Crystal, Space group, Theory, Remark, Result
HgAsAlSeTe3, No. 1, mBEEF, -, unit-cell volume (7 atoms) 236.2 Å³
LiAuGe, P63/mmc, DFT-PBEsol, -, conventional cell volume 97.74 Å³; number of formula units Z 2
MnS, No. 119, vdW-DF-cx+U, -, unit cell volume 90.04 Å³; number of atoms in the cell 4; volume per atom 22.51 Å³
La4NiO8, Cmmm, DFT-r2SCAN, -, cell volume 357.6 Å³; number of atoms in the cell 26
ordered BaIn2.5Ga1.5, No. 115, PET-OMAD-S (machine-learned potential), -, conventional cell volume (10 atoms) 263.9 Å³
ScZr3O3N3, No. 148, DFT-r2SCAN, -, "unit cell volume (hexagonal axes, Z = 6) 766.2 Å³; volume per atom 12.77 Å³"
Ag3AsSe4, No. 31, DFT-r2SCAN, -, cell volume (Z = 2) 404.6 Å³
Sr4Ti4O11, No. 38, DFT-r2SCAN, -, unit-cell volume 479.6 Å³; number of atoms in the cell 38
LaBi2ScO6, P21, r2SCAN+rVV10, -, unit cell volume (Z = 6) 883.2 Å³
L21 MnFe2Al, -, DFT-PBEsol, not the ground state, cell volume V 177.6 Å³; number of formula units Z 4; volume per atom 11.10 Å³
LaZnPO, No. 129, PET-OMAD-S (machine-learned potential), -, cell volume (8 atoms) 140.0 Å³
Na2TiN2, No. 164, HISS, -, cell volume V (Z = 1) 75.57 Å³
Nb3Mn8Al, No. 156, SevenNet-0 (machine-learned potential), -, volume of the conventional unit cell (12 atoms) 156.0 Å³
Ni2Al3Ge, No. 224, DFT-r2SCAN, -, volume of the unit cell (12 atoms) 177.0 Å³
MgCdZn2Te4, No. 6, DFT-PBEsol, -, cell volume V (8 atoms) 246.3 Å³
EuCuP, No. 194, SevenNet-l3i5 (machine-learned potential), -, unit cell volume (Z = 2) 117.8 Å³
YZrAl4, No. 216, DFT-r2SCAN, -, conventional cell volume 451.9 Å³; number of atoms in the cell 24
GeSiCSn, No. 160, DFT (LDA), -, unit cell volume (hexagonal axes) 204.3 Å³; number of atoms in the cell 12
TiCoSi, No. 62, MACE-MPA-0 (machine-learned potential), -, unit-cell volume 157.4 Å³; number of atoms in the cell 12
GeBi2Te4, No. 119, PW91, -, conventional cell volume (14 atoms) 480.3 Å³
Na2InAlS4, No. 82, vdW-DF3-opt2, -, cell volume V 388.0 Å³; number of formula units Z 2
HgTa2O6, Imm2, DFT-HSE06, -, volume of the unit cell 234.2 Å³; number of atoms in the cell 18
Ba2CuO3, No. 71, DFT-PBEsol, -, cell volume V 198.6 Å³; number of formula units Z 2
ZrTaMo3, No. 42, DFT-PBEsol, -, cell volume V 334.2 Å³; number of atoms in the cell 20